DFT results

PbAl<sub>2</sub>Si<sub>2</sub>O<sub>8</sub> feldspar / r2SCAN with spin–orbit coupling / valence-band spin splitting: 0.00 meV / VB spin-splitting coefficient α: 0.00 eV Å / spin splitting of the conduction band: 0.00 meV / spin-splitting coefficient α for conduction electrons: 0.00 eV Å
C<sub>14</sub>H<sub>9</sub>ClN<sub>2</sub>O<sub>2</sub>S [P-1] / r2SCAN with spin–orbit coupling / valence-band spin splitting: 0.00 meV / VB spin-splitting coefficient α: 0.00 eV Å / spin splitting of the conduction band: 0.00 meV / spin-splitting coefficient α for conduction electrons: 0.00 eV Å
K<sub>2</sub>C<sub>3</sub>O<sub>5</sub>N<sub>4</sub> [P2<sub>1</sub>/c] / r2SCAN with spin–orbit coupling / valence-band spin splitting: 0.00 meV / VB spin-splitting coefficient α: 0.00 eV Å / spin splitting of the conduction band: 0.00 meV / spin-splitting coefficient α for conduction electrons: 0.00 eV Å
Na3Ag3W2O6F6 [R-3] / r2SCAN with spin–orbit coupling / valence-band spin splitting: 0.00 meV / VB spin-splitting coefficient α: 0.00 eV Å / spin splitting of the conduction band: 0.00 meV / spin-splitting coefficient α for conduction electrons: 0.00 eV Å
BeCN<sub>2</sub> [I-42d] / r2SCAN with spin–orbit coupling / valence-band spin splitting: 0.00 meV / spin splitting of the conduction band: 0.00 meV
PbCdGe<sub>2</sub>Cl<sub>8</sub> [P-1] / r2SCAN with spin–orbit coupling / valence-band spin splitting: 0.00 meV / VB spin-splitting coefficient α: 0.00 eV Å / spin splitting of the conduction band: 0.00 meV / spin-splitting coefficient α for conduction electrons: 0.00 eV Å
francium rubidium lutetium fluoride (Fr<sub>2</sub>RbLuF<sub>6</sub>) [Fm-3m] / r2SCAN with spin–orbit coupling / valence-band spin splitting: 0.00 meV / VB spin-splitting coefficient α: 0.00 eV Å / spin splitting of the conduction band: 0.00 meV / spin-splitting coefficient α for conduction electrons: 0.00 eV Å
Ca2YAgS4 [P2/m] / r2SCAN with spin–orbit coupling / valence-band spin splitting: 0.00 meV / VB spin-splitting coefficient α: 0.00 eV Å / spin splitting of the conduction band: 0.00 meV / spin-splitting coefficient α for conduction electrons: 0.00 eV Å
C8H16Cl5NbO2 [P-1] / r2SCAN with spin–orbit coupling / valence-band spin splitting: 0.00 meV / VB spin-splitting coefficient α: 0.00 eV Å / spin splitting of the conduction band: 0.00 meV / spin-splitting coefficient α for conduction electrons: 0.00 eV Å
ferroelectric CsH<sub>2</sub>AsO<sub>4</sub> / r2SCAN with spin–orbit coupling / valence-band spin splitting: 0.00 meV / spin splitting of the conduction band: 0.00 meV
LaYSe3 [Pnma] / r2SCAN with spin–orbit coupling / valence-band spin splitting: 0.00 meV / VB spin-splitting coefficient α: 0.00 eV Å / spin splitting of the conduction band: 0.00 meV / spin-splitting coefficient α for conduction electrons: 0.00 eV Å
BaRh4S8 [C2/m] / r2SCAN with spin–orbit coupling / valence-band spin splitting: 0.00 meV / VB spin-splitting coefficient α: 0.00 eV Å / spin splitting of the conduction band: 0.00 meV / spin-splitting coefficient α for conduction electrons: 0.00 eV Å
bismuth gold fluoride (Bi<sub>2</sub>Au<sub>5</sub>F<sub>21</sub>) [P-1] / r2SCAN with spin–orbit coupling / valence-band spin splitting: 0.00 meV / VB spin-splitting coefficient α: 0.00 eV Å / spin splitting of the conduction band: 0.00 meV / spin-splitting coefficient α for conduction electrons: 0.00 eV Å
C<sub>22</sub>H<sub>24</sub>N<sub>4</sub>O<sub>10</sub> [P-1] / r2SCAN with spin–orbit coupling / valence-band spin splitting: 0.00 meV / VB spin-splitting coefficient α: 0.00 eV Å / spin splitting of the conduction band: 0.00 meV / spin-splitting coefficient α for conduction electrons: 0.00 eV Å
UI2Br4 [P-1] / r2SCAN with spin–orbit coupling / valence-band spin splitting: 0.00 meV / VB spin-splitting coefficient α: 0.00 eV Å / spin splitting of the conduction band: 0.00 meV / spin-splitting coefficient α for conduction electrons: 0.00 eV Å
Bi2TeSeBr2 [P3m1] / r2SCAN with spin–orbit coupling / valence-band spin splitting: 150 meV / spin splitting of the conduction band: 240 meV / spin-splitting coefficient α for conduction electrons: 2.2 eV Å